AgNiZr4 (P4/mcc) by r2SCAN => states at the Fermi level 1.04 per eV per atom
BaAuAl2Ge (I4mm) by r2SCAN => states at the Fermi level 0.28 per eV per atom
Zn11CaGe (C2/m) by r2SCAN => states at the Fermi level 0.24 per eV per atom
Sc4Ti2Ge3C3 (C2/c) by r2SCAN => states at the Fermi level 0.41 per eV per atom
PtMgSm (P-62m) by r2SCAN => states at the Fermi level 0.81 per eV per atom
SrRh4B4 (P42/n) by r2SCAN => states at the Fermi level 0.45 per eV per atom
Ir2YGeSi (P4/nmm) by r2SCAN => states at the Fermi level 0.40 per eV per atom
SnNb2C MAX phase by r2SCAN => states at the Fermi level 0.41 per eV per atom
Mg6ScLa (P4/mmm) by r2SCAN => states at the Fermi level 0.94 per eV per atom
AlIrMg (P-62m) by r2SCAN => states at the Fermi level 0.31 per eV per atom
Ga2BaGe2 (Cmcm) by r2SCAN => states at the Fermi level 0.11 per eV per atom
Ga2Y2Sr (P4/mbm) by r2SCAN => states at the Fermi level 0.55 per eV per atom
Ho2Au2Sn (P42/mnm) by r2SCAN => states at the Fermi level 0.30 per eV per atom
Sn3NiLa2 (Cm) by r2SCAN => states at the Fermi level 0.43 per eV per atom
La3NiPt2 (Pnma) by r2SCAN => states at the Fermi level 0.69 per eV per atom
GaIn2Sr3Ba3 (P-62m) by r2SCAN => states at the Fermi level 0.48 per eV per atom
Ga2RhNi (P4/mmm) by r2SCAN => states at the Fermi level 0.35 per eV per atom
Sr2MgPt2 (Immm) by r2SCAN => states at the Fermi level 0.44 per eV per atom
Ce2YbPdPt2Sn3 (Amm2) by r2SCAN => states at the Fermi level 1.06 per eV per atom
Pd15PtSn4 (P4/mmm) by r2SCAN => states at the Fermi level 0.36 per eV per atom
Mg9Ca2Ba (R-3m) by r2SCAN => states at the Fermi level 0.65 per eV per atom
Fe2WP12 (Pbcn) by r2SCAN => states at the Fermi level 0.039 per eV per atom
GaZnSr3 (Cmcm) by r2SCAN+rVV10 => states at the Fermi level 0.63 per eV per atom
Rh2Ni6Fe (C2/m) by r2SCAN => states at the Fermi level 0.86 per eV per atom